Mg5AgSn4 (space group P4/mmm) by DFT (r2SCAN) -> energy above hull 112 meV/atom, cohesive energy 2.54 eV/atom, states at Fermi level 0.37 per eV per atom, unenhanced Sommerfeld coefficient 8.8 mJ/(mol K²), density 5.21 g/cm³, formation energy with spin-orbit coupling -0.090 eV/atom
NbV5Fe6 (space group Cmmm) by DFT (r2SCAN) -> energy above hull 92 meV/atom, cohesive energy 4.83 eV/atom, states at Fermi level 0.80 per eV per atom, unenhanced Sommerfeld coefficient 22.6 mJ/(mol K²), density 7.24 g/cm³
MgNiAl9 (space group P6_3/mmc) by DFT (r2SCAN) -> energy above hull 48 meV/atom, cohesive energy 3.62 eV/atom, states at Fermi level 0.30 per eV per atom, unenhanced Sommerfeld coefficient 7.8 mJ/(mol K²), density 2.87 g/cm³
Ba7Al4Sb9 (space group Pmmn) by r2SCAN+rVV10 -> energy above hull 0.0 meV/atom, cohesive energy 3.78 eV/atom, states at Fermi level 0.03 per eV per atom, unenhanced Sommerfeld coefficient 1.2 mJ/(mol K²), density 5.09 g/cm³, formation energy with spin-orbit coupling -0.991 eV/atom; vs experiment: density 5.14 g/cm³ (orthorhombic, single crystal, X-ray density)
SrCaAu2Bi2 (space group P-3m1) by r2SCAN+rVV10 -> energy above hull 36 meV/atom, cohesive energy 3.59 eV/atom, states at Fermi level 0.06 per eV per atom, unenhanced Sommerfeld coefficient 0.90 mJ/(mol K²), density 9.35 g/cm³, formation energy with spin-orbit coupling -0.755 eV/atom
MnSe2 (space group R-3m) by r2SCAN+rVV10 -> energy above hull 6 meV/atom, cohesive energy 3.63 eV/atom, states at Fermi level 0.25 per eV per atom, unenhanced Sommerfeld coefficient 1.74 mJ/(mol K²), density 5.48 g/cm³
Sc2NiIr3 (space group R-3m) by DFT (r2SCAN) -> energy above hull 8 meV/atom, cohesive energy 6.47 eV/atom, states at Fermi level 0.74 per eV per atom, unenhanced Sommerfeld coefficient 10.50 mJ/(mol K²), density 12.77 g/cm³, formation energy with spin-orbit coupling -0.801 eV/atom
NbRuIrZn (space group F-43m) by DFT (r2SCAN) -> energy above hull 0.0 meV/atom, cohesive energy 5.84 eV/atom, states at Fermi level 0.05 per eV per atom, unenhanced Sommerfeld coefficient 0.52 mJ/(mol K²), density 12.78 g/cm³, formation energy with spin-orbit coupling -0.500 eV/atom
MnCuZnGa (space group Pmmm) by DFT (r2SCAN) -> energy above hull 32 meV/atom, cohesive energy 3.00 eV/atom, states at Fermi level 0.26 per eV per atom, unenhanced Sommerfeld coefficient 2.44 mJ/(mol K²), density 7.85 g/cm³
NbV4N2 (space group C2/m) by DFT (r2SCAN) -> energy above hull 96 meV/atom, cohesive energy 5.81 eV/atom, states at Fermi level 0.69 per eV per atom, unenhanced Sommerfeld coefficient 11.34 mJ/(mol K²), density 6.66 g/cm³
Ba2Ru2Ga5 (space group P4/mmm) by DFT (r2SCAN) -> energy above hull 52 meV/atom, cohesive energy 3.87 eV/atom, states at Fermi level 0.25 per eV per atom, unenhanced Sommerfeld coefficient 5.31 mJ/(mol K²), density 5.83 g/cm³
Fr2PdP (space group Amm2) by r2SCAN+rVV10 -> energy above hull 13 meV/atom, states at Fermi level 0.38 per eV per atom, unenhanced Sommerfeld coefficient 3.52 mJ/(mol K²), density 6.80 g/cm³, formation energy with spin-orbit coupling -0.401 eV/atom
Pr4Mn2As5 (space group P-3m1) by DFT (r2SCAN) -> energy above hull 0.0 meV/atom, states at Fermi level 0.27 per eV per atom, unenhanced Sommerfeld coefficient 6.9 mJ/(mol K²), density 6.24 g/cm³, net moment without 4f moments 0.00 μB per formula unit
YScNiRh (space group F-43m) by DFT (r2SCAN) -> energy above hull 93 meV/atom, cohesive energy 5.19 eV/atom, states at Fermi level 0.57 per eV per atom, unenhanced Sommerfeld coefficient 5.36 mJ/(mol K²), density 6.85 g/cm³
TiNiPtIn (space group F-43m) by DFT (r2SCAN) -> energy above hull 103 meV/atom, cohesive energy 4.92 eV/atom, states at Fermi level 0.82 per eV per atom, unenhanced Sommerfeld coefficient 7.72 mJ/(mol K²), density 11.21 g/cm³, formation energy with spin-orbit coupling -0.559 eV/atom
V6CoIr (space group Pm-3) by DFT (r2SCAN) -> energy above hull 13 meV/atom, cohesive energy 5.33 eV/atom, states at Fermi level 0.56 per eV per atom, unenhanced Sommerfeld coefficient 10.56 mJ/(mol K²), density 8.93 g/cm³, formation energy with spin-orbit coupling -0.353 eV/atom
Sc4PdPt2Au (space group R-3m) by DFT (r2SCAN) -> energy above hull 8 meV/atom, cohesive energy 5.48 eV/atom, states at Fermi level 0.55 per eV per atom, unenhanced Sommerfeld coefficient 10.24 mJ/(mol K²), density 9.98 g/cm³, formation energy with spin-orbit coupling -1.097 eV/atom
V12PdGe3 (space group Pmmm) by DFT (r2SCAN) -> energy above hull 11 meV/atom, cohesive energy 4.81 eV/atom, states at Fermi level 1.11 per eV per atom, unenhanced Sommerfeld coefficient 41.8 mJ/(mol K²), density 7.25 g/cm³
Cs3Rb2UO6 (space group C2/m) by DFT (r2SCAN) -> energy above hull 47 meV/atom, cohesive energy 4.32 eV/atom, states at Fermi level 0.24 per eV per atom, unenhanced Sommerfeld coefficient 6.8 mJ/(mol K²), density 5.57 g/cm³, formation energy with spin-orbit coupling -2.197 eV/atom
La3YMn4Si4 (space group P4mm) by DFT (r2SCAN) -> energy above hull 10 meV/atom, cohesive energy 4.57 eV/atom, states at Fermi level 0.27 per eV per atom, unenhanced Sommerfeld coefficient 7.7 mJ/(mol K²), density 5.39 g/cm³
Fe6ZnGe (space group P-6m2) by DFT (r2SCAN) -> energy above hull 45 meV/atom, cohesive energy 4.18 eV/atom, states at Fermi level 0.53 per eV per atom, unenhanced Sommerfeld coefficient 9.92 mJ/(mol K²), density 8.06 g/cm³
La6CuAl (space group I4/mmm) by DFT (r2SCAN) -> energy above hull 54 meV/atom, cohesive energy 4.00 eV/atom, states at Fermi level 1.01 per eV per atom, unenhanced Sommerfeld coefficient 19.12 mJ/(mol K²), density 5.92 g/cm³
Sc3TiP4 (space group Cmmm) by DFT (r2SCAN) -> energy above hull 32 meV/atom, cohesive energy 5.35 eV/atom, states at Fermi level 0.27 per eV per atom, unenhanced Sommerfeld coefficient 5.04 mJ/(mol K²), density 3.57 g/cm³
La4AsSe3 (space group I4/mmm) by r2SCAN+rVV10 -> energy above hull 2 meV/atom, cohesive energy 5.71 eV/atom, states at Fermi level 0.50 per eV per atom, unenhanced Sommerfeld coefficient 9.52 mJ/(mol K²), density 6.34 g/cm³
PdRhVS4 (space group Imma) by DFT (r2SCAN) -> energy above hull 87 meV/atom, cohesive energy 4.43 eV/atom, states at Fermi level 0.69 per eV per atom, unenhanced Sommerfeld coefficient 11.41 mJ/(mol K²), density 5.26 g/cm³
Sr2CoGaN (space group P4/mmm) by DFT (r2SCAN) -> energy above hull 116 meV/atom, cohesive energy 3.64 eV/atom, states at Fermi level 0.39 per eV per atom, unenhanced Sommerfeld coefficient 4.55 mJ/(mol K²), density 4.86 g/cm³
Zr4Ga3Al (space group Pmm2) by DFT (r2SCAN) -> energy above hull 13 meV/atom, cohesive energy 5.02 eV/atom, states at Fermi level 0.57 per eV per atom, unenhanced Sommerfeld coefficient 10.72 mJ/(mol K²), density 6.42 g/cm³
MnAl2 (space group Pnma) by DFT (r2SCAN) -> energy above hull 9 meV/atom, cohesive energy 3.73 eV/atom, states at Fermi level 0.37 per eV per atom, unenhanced Sommerfeld coefficient 2.64 mJ/(mol K²), density 4.25 g/cm³
CrNiRh (space group Imm2) by DFT (r2SCAN) -> energy above hull 64 meV/atom, cohesive energy 4.56 eV/atom, states at Fermi level 0.88 per eV per atom, unenhanced Sommerfeld coefficient 6.24 mJ/(mol K²), density 9.53 g/cm³
Ti3CTe (space group Cmcm) by DFT (r2SCAN) -> energy above hull 37 meV/atom, cohesive energy 5.56 eV/atom, states at Fermi level 0.57 per eV per atom, unenhanced Sommerfeld coefficient 6.75 mJ/(mol K²), density 6.13 g/cm³, formation energy with spin-orbit coupling -0.765 eV/atom
Ti5AuIn2 (space group I4/mmm) by DFT (r2SCAN) -> energy above hull 72 meV/atom, cohesive energy 4.21 eV/atom, states at Fermi level 0.75 per eV per atom, unenhanced Sommerfeld coefficient 14.08 mJ/(mol K²), density 7.63 g/cm³, formation energy with spin-orbit coupling -0.271 eV/atom
CaTaB4 (space group P6/mmm) by DFT (r2SCAN) -> energy above hull 0.0 meV/atom, cohesive energy 6.40 eV/atom, states at Fermi level 0.30 per eV per atom, unenhanced Sommerfeld coefficient 4.26 mJ/(mol K²), density 7.06 g/cm³, formation energy with spin-orbit coupling -0.593 eV/atom